CaMg3O4 [Pmmm] (at 300 K) was studied in DFT (r2SCAN), where its lattice contribution to the thermal conductivity equals 10 W/mK, its isotopically pure lattice thermal conductivity equals 11 W/mK, its lattice thermal conductivity at a grain size of 100 nm equals 6.9 W/mK, its phonon thermal diffusivity equals 3.4 mm²/s, its isochoric heat capacity per unit volume equals 3.07 MJ/(m³ K) and its heat-capacity-weighted anharmonic linewidth-to-frequency ratio in percent equals 2.7.